Computed values

| compound | symmetry | method | heat of formation [eV atom⁻¹] | experiment |
|---|---|---|---|---|
| Zr2TaRu5B2 | #127 | r²SCAN | -0.72 | - |
| Ba2LaRh | #129 | r²SCAN+rVV10 | -0.33 | - |
| NaInPu2Cl8 | #10 | r²SCAN+U | -2.09 | - |
| rock salt NaBr | #225 | optB86b-vdW | -1.63 | formation enthalpy -361 kJ/mol (cubic, 298 K) |
| Sc3GaTe2 | #12 | r²SCAN | -1.09 | - |
| La6Sb2TeS3 | #12 | r²SCAN+rVV10 | -2.02 | - |
| Ni2SbAsO8 | #44 | HSE06 | -1.16 | - |
| zircon-type ScVO4 | #141 | HSE06 | -3.02 | - |